Compound; Symmetry; Method; Result
RbNa2H3; Immm; r2SCAN; "Vzz(Rb) 2.10 ×10²¹ V/m²; ηQ(Rb) 0.26; absolute value of eQV_zz/h at the rubidium nucleus 6.78 MHz; highest ν_NQR(Rb) 3.43 MHz; Vzz(Na) 0.33 ×10²¹ V/m²; ηQ(Na) 0.02"
LiVPt6; P4/mmm; r2SCAN; "Vzz(Li) 0.03 ×10²¹ V/m²; ηQ(V) 0.00"
ZnGa2TeO6; C2/c; r2SCAN; "Vzz(Zn) 5.01 ×10²¹ V/m²; ηQ(Zn) 0.58; absolute value of eQV_zz/h at the zinc nucleus 14.8 MHz; highest ν_NQR(Zn) 4.19 MHz; Vzz(Ga) 4.40 ×10²¹ V/m²; ηQ(Ga) 0.92"
SrGa2Al; Pnma; r2SCAN; "Vzz(Sr) 0.95 ×10²¹ V/m²; ηQ(Sr) 0.80; absolute value of eQV_zz/h at the strontium nucleus 6.97 MHz; highest ν_NQR(Sr) 1.10 MHz; Vzz(Al) 0.96 ×10²¹ V/m²; ηQ(Al) 0.67"